PET-OMat-S (machine-learned potential) predicts that Pd5AgTa4 (Cmmm, No. 65) has a unit cell volume of 328.0 Å³ and a number of formula units Z of 2.
r²SCAN predicts that GaAuTe2 (I-42d, No. 122) has a unit cell volume (Z = 4) of 480.3 Å³.
r²SCAN+rVV10 predicts that Ru2Y5Te2 (Cmcm, No. 63) has a unit cell volume of 928.1 Å³ and a number of formula units Z of 4.
r²SCAN predicts that Zn3AuCa2 (Cm, No. 8) has a unit cell volume (12 atoms) of 251.5 Å³.
r²SCAN predicts that ZnZr5Sb2 (I4/mcm, No. 140) has a unit cell volume of 684.2 Å³ and a number of formula units Z of 4.
CHGNet 0.3.0 (machine-learned potential) gives NbMoO5 (Amm2) a unit cell volume (Z = 2) of 198.4 Å³ and a volume per atom of 14.17 Å³.
PET-OMat-S (machine-learned potential) predicts that tetragonal LaC2 (I4/mmm, No. 139) has a unit cell volume of 102.6 Å³ and a number of atoms in the cell of 6.
r²SCAN predicts that InCu6 (R-3m, No. 166) has a unit cell volume (hexagonal axes, Z = 30) of 2787 Å³ and a volume per atom of 13.27 Å³.
optB88-vdW predicts that NiLaSb (P63/mmc, No. 194) has a unit cell volume (6 atoms) of 142.4 Å³.
LDA gives γ-CuBr a unit cell volume of 170.3 Å³, a number of atoms in the cell of 8 and a volume per atom of 21.29 Å³.
r²SCAN gives Ga3Pt4ZrCa2 (P-4m2, No. 115) a unit cell volume of 193.8 Å³, a number of atoms in the cell of 10 and a volume per atom of 19.38 Å³.
r²SCAN+rVV10 predicts that Cs8CrO5N9F (P1, No. 1) has a unit cell volume (24 atoms) of 557.8 Å³.